First-principles data

monoclinic Os1 P4 Ru1 (#14) by GGA-PBE -> mean electron mass 0.78 m_e
trigonal ordered In0.5Al0.5P (#156) by PBE+SOC -> mean electron mass 0.37 m_e
rock-salt CaSe (Fm-3m), at 6 GPa by revPBE+D3(BJ) -> mean electron mass 0.33 m_e
AuGaS3 (Pmma) by r²SCAN -> mean electron mass 0.29 m_e
monoclinic Ba3 Br2 N2 Sr1 (#6) by GGA-PBEsol (remark: doubtful) -> mean electron mass 0.60 m_e
zinc-blende ZnSe (F-43m) by WC -> mean electron mass 0.09 m_e; vs observed: electron mass = 0.14 m_e (zincblende, 300 K)
rock-salt BaS (Fm-3m), +1% biaxial strain in the (001) plane, other dimensions held by r2SCAN+D3(BJ) (remark: doubtful) -> mean electron mass 0.43 m_e
tetragonal Al2 Ga1 N3 (#139), (100)-plane biaxial strain: -2.25%, cell clamped out of plane by LDA -> mean electron mass 0.49 m_e
ZnTe (F-43m), at 2 GPa by PBE+U -> mean electron mass 0.10 m_e; vs observed: ZnTe (cubic, F-43m) at ambient pressure: electron mass = 0.122 m_e
AlN (aluminum nitride), (0001) biaxial strain, ε = +3% by r²SCAN -> mean electron mass 0.30 m_e
trigonal Mg2 N2 Sr1 (#164), (0001) biaxial strain, ε = -0.8% by r²SCAN (remark: doubtful) -> mean electron mass 0.53 m_e
rhombohedral Al1 Si1 Te1 (#166) by HSE06 with spin-orbit coupling where it matters -> mean electron mass 0.70 m_e